Ba2P7Br in P21/m
functional: r²SCAN+SOC
intrinsic conductivity normalised by the relaxation time τ at 900 K: 0.00024 ×10¹⁸ per Ω m s

hexagonal LaTiGe3 in No. 194
functional: HSE06+SOC
undoped electrical conductivity over relaxation time along the a axis at 300 K: 170 ×10¹⁸ per Ω m s
undoped electrical conductivity over relaxation time along the a axis at 600 K: 170 ×10¹⁸ per Ω m s
undoped electrical conductivity over relaxation time along the a axis at 900 K: 170 ×10¹⁸ per Ω m s
σc/τ (undoped, 300 K): 190 ×10¹⁸ per Ω m s
σc/τ (undoped, 600 K): 200 ×10¹⁸ per Ω m s
σc/τ (undoped, 900 K): 200 ×10¹⁸ per Ω m s

orthorhombic HgZn3S4 in No. 31
functional: r²SCAN+SOC
intrinsic conductivity normalised by the relaxation time τ at 900 K: 0.00010 ×10¹⁸ per Ω m s

orthorhombic BaMgSi in No. 62
functional: r²SCAN+SOC
remark: The undoped crystal's own electrons and holes change the coefficient by 10 μV/K or more up to 10¹⁸ per cm³ at 300 K, up to 10¹⁹ at 600 K and up to 10²⁰ at 900 K, and the second set's often at heavier doping and lower temperature too. Those values hang on the gap, and on giving electrons and holes the same relaxation time. r2SCAN usually makes a gap too narrow. HSE06 gives these bands a gap of 0.37 eV
σc/τ (undoped, 300 K): 0.021 ×10¹⁸ per Ω m s
σc/τ (undoped, 600 K): 0.73 ×10¹⁸ per Ω m s
σc/τ (undoped, 900 K): 3.0 ×10¹⁸ per Ω m s

Ag2HgSI2 in Cmc21
functional: r²SCAN+SOC
undoped electrical conductivity over relaxation time along the a axis at 900 K: 0.00018 ×10¹⁸ per Ω m s
undoped electrical conductivity over relaxation time along the b axis at 900 K: 0.00023 ×10¹⁸ per Ω m s
σc/τ (undoped, 900 K): 0.00025 ×10¹⁸ per Ω m s

Sn2Sb2Te5 in P-3m1
functional: HSE06+SOC
intrinsic conductivity normalised by the relaxation time τ at 300 K: 0.029 ×10¹⁸ per Ω m s
intrinsic conductivity normalised by the relaxation time τ at 600 K: 0.59 ×10¹⁸ per Ω m s
intrinsic conductivity normalised by the relaxation time τ at 900 K: 2.3 ×10¹⁸ per Ω m s

hexagonal ErH3
functional: r²SCAN+SOC
remark: The undoped crystal's own electrons and holes change the coefficient by 10 μV/K or more up to 10¹⁹ per cm³ at 300 K, up to 10²⁰ at 600 K and up to 10²⁰ at 900 K, and the second set's often at heavier doping and lower temperature too. Those values hang on the gap, and on giving electrons and holes the same relaxation time. r2SCAN can close a real gap. In the DFT code and without spin-orbit coupling, HSE06 gives these bands a gap of 0.15 eV
intrinsic conductivity normalised by the relaxation time τ at 300 K: 2.7 ×10¹⁸ per Ω m s
intrinsic conductivity normalised by the relaxation time τ at 600 K: 4.3 ×10¹⁸ per Ω m s
intrinsic conductivity normalised by the relaxation time τ at 900 K: 6.2 ×10¹⁸ per Ω m s

trigonal NaNiIO6 in No. 149
functional: r²SCAN+SOC
remark: The holes are so heavy that they may hop rather than move in bands, which the calculation assumes
undoped electrical conductivity over relaxation time along the a axis at 900 K: 0.00032 ×10¹⁸ per Ω m s
σc/τ (undoped, 900 K): 0.00018 ×10¹⁸ per Ω m s